Crystal, Space group, Case, Method, Result
RbK2InCl4, "P2/m, no. 10", -, r²SCAN, lowest optical phonon at the zone centre (negative if imaginary) 23.63 cm⁻¹
Li4Cu, "I4/mmm, no. 139", -, MACE-MPA-0 (machine-learned potential), lowest optical phonon at the zone centre (negative if imaginary) 96.72 cm⁻¹
MgGa2Ge, "P4/mmm, no. 123", -, PET-OMAD-S (machine-learned potential), lowest optical phonon at the zone centre (negative if imaginary) 32.14 cm⁻¹
BaPdAlGa, "R3m, no. 160", -, r²SCAN, lowest optical phonon at the zone centre (negative if imaginary) 65.98 cm⁻¹
AgTlSnCl5F, "P1, no. 1", -, r2SCAN+rVV10, lowest optical phonon at the zone centre (negative if imaginary) 30.24 cm⁻¹
Cs2LiInF6, "P-3m1, no. 164", sheared by +1.5% between the [11-20] and [0001] axes, GGA-PBEsol, lowest optical phonon at the zone centre (negative if imaginary) 39.59 cm⁻¹
ZrRhPdCu, Pmmm, -, HSE06, lowest optical phonon at the zone centre (negative if imaginary) 139.5 cm⁻¹
rock-salt InN, Fm-3m, "+1% uniaxial strain along [111], other dimensions held", GFN1-xTB (tight binding), lowest optical phonon at the zone centre (negative if imaginary) 250.4 cm⁻¹
Ti5Ge, Cmmm, -, HSE06, lowest optical phonon at the zone centre (negative if imaginary) 153.9 cm⁻¹
Hg2PCl2, "C2/m, no. 12", -, GGA-PBEsol, lowest optical phonon at the zone centre (negative if imaginary) 24.34 cm⁻¹; mean electronic relative permittivity 7.192; long-wavelength refractive index (mean over directions) 2.682
Cu2GaAlO4, "Pmma, no. 51", -, GGA-PBEsol, lowest optical phonon at the zone centre (negative if imaginary) 61.18 cm⁻¹; mean electronic relative permittivity 5.874; long-wavelength refractive index (mean over directions) 2.424
Ba3Mg2As4, C2/m, at 4.5 GPa, r²SCAN, lowest optical phonon at the zone centre (negative if imaginary) 64.98 cm⁻¹
KRhSe2, R3m, -, PET-OMat-S (machine-learned potential), lowest optical phonon at the zone centre (negative if imaginary) 94.16 cm⁻¹
Rb2Zn2AsSb, "P-6m2, no. 187", -, PET-OMat-S (machine-learned potential), lowest optical phonon at the zone centre (negative if imaginary) 37.85 cm⁻¹
CaTeSe2, "P4mm, no. 99", -, BEEF-vdW, lowest optical phonon at the zone centre (negative if imaginary) 17.37 cm⁻¹
Hg6S3Se2Te, "P31m, no. 157", -, Stillinger-Weber (force field), lowest optical phonon at the zone centre (negative if imaginary) 48.11 cm⁻¹
Ga2AlBP4, "Amm2, no. 38", -, GGA-PBEsol, lowest optical phonon at the zone centre (negative if imaginary) 81.99 cm⁻¹
TaNb5N6, "P-62m, no. 189", -, PET-OMat-S (machine-learned potential), lowest optical phonon at the zone centre (negative if imaginary) 167.1 cm⁻¹
Mg3BN3, P4/mmm, -, SOGGA11, lowest optical phonon at the zone centre (negative if imaginary) 142.3 cm⁻¹
Mg2PbGePAs3, "P1, no. 1", with the lattice vectors of Mg2SnPbPAs3, PET-OMAD-S (machine-learned potential), lowest optical phonon at the zone centre (negative if imaginary) 55.61 cm⁻¹
1T-TaS2, "P-3m1, no. 164", uniaxial strain ε = +3.6% along [11-20], rVV10, lowest optical phonon at the zone centre (negative if imaginary) 192.5 cm⁻¹
B2NP, "P-4m2, no. 115", under 4 GPa pressure, GGA-PBEsol, lowest optical phonon at the zone centre (negative if imaginary) 255.9 cm⁻¹; mean lattice thermal conductivity at 300 K 114.4 W/(m K); lattice thermal conductivity across the c axis at 300 K 124.5 W/(m K); lattice thermal conductivity along the c axis at 300 K 94.22 W/(m K); mean lattice thermal conductivity at 300 K with a single isotope of each element 121.7 W/(m K)
Zr4CN, Cmmm, -, GGA-PBEsol, lowest optical phonon at the zone centre (negative if imaginary) 60.83 cm⁻¹
B4P3Sb, P3m1, +0.5% uniaxial strain along [1-100], BEEF-vdW, lowest optical phonon at the zone centre (negative if imaginary) 105.9 cm⁻¹